Task: estimate the r2SCAN result for Sc₃SbO₇ [No. 20] (remark: signs depend on the cell's orientation).
Answer: second-order non-linear optical coefficient d14 0.05 pm/V